orthorhombic Na₂CsBO₃ [Pmmn] was studied in r2SCAN meta-GGA, where its unit cell volume (14 atoms) equals 278.9 Å³.
tetragonal Al₄IrSrSi₂ [P4/mmm] was studied in r2SCAN+SOC, where its unit cell volume equals 147.8 Å³ and its number of atoms in the cell equals 8.
Ba2Ca3O5 [R-3m] was studied in r2SCAN meta-GGA, where its unit cell volume (hexagonal axes) equals 487.8 Å³, its number of atoms in the cell equals 30 and its volume per atom equals 16.26 Å³.
monoclinic Hf₇Sc₄N₁₂ [C2/m] was studied in r2SCAN meta-GGA, where its unit cell volume (Z = 2) equals 547.4 Å³.
triclinic PdNi₈V₂ [P1̄] was studied in r2SCAN meta-GGA, where its unit cell volume equals 123.4 Å³, its number of formula units Z equals 1 and its volume per atom equals 11.22 Å³.
Within r2SCAN meta-GGA, orthorhombic Cu₂Fe₂La₃Si₄ [Immm] is found to have a unit cell volume of 427.0 Å³, a number of atoms in the cell of 22 and a volume per atom of 19.41 Å³.
zinc-blende SiGe [F4̄3m] was studied in HSE06 hybrid DFT, where its unit cell volume equals 170.7 Å³, its number of atoms in the cell equals 8 and its volume per atom equals 21.34 Å³.
Within PET-OMAD-S+D3(BJ) (machine-learned potential), trigonal lithium thiogallate (LiGaS₂) [P3̄m1] is found to have a unit cell volume of 62.05 Å³ and a number of atoms in the cell of 4.
α-quartz silica was studied in BKS (force field), where its unit cell volume (9 atoms) equals 114.5 Å³.
Within r2SCAN meta-GGA, monoclinic Sc₆TeS₄ [C2/m] is found to have a unit cell volume of 438.8 Å³ and a number of formula units Z of 2.
Within r2SCAN+rVV10, tetragonal SnCd₃P₂S₂ [I4̄2d] is found to have a unit cell volume of 3214 Å³ and a number of formula units Z of 16.
Within PET-MAD-S 1.6 (machine-learned potential), triclinic HgMgAg₂As₂S₆ [P1] is found to have a unit cell volume of 270.2 Å³ and a number of atoms in the cell of 12.
Within r2SCAN+rVV10, orthorhombic HfNa₂RbCsO₄ [Ima2] is found to have a unit cell volume (Z = 4) of 688.0 Å³ and a volume per atom of 19.11 Å³.
Within r2SCAN+U, Li2V3O6 [P1] is found to have a unit cell volume (11 atoms) of 107.1 Å³ and a volume per atom of 9.740 Å³.
Within GFN1-xTB (tight binding), Hf2TaNb5S12 [P1] is found to have a unit cell volume of 410.7 Å³ and a number of atoms in the cell of 20.
monoclinic Cd₂Ge₂AsP₃ [C2] was studied in HSE06 hybrid DFT, where its unit cell volume (16 atoms) equals 370.4 Å³.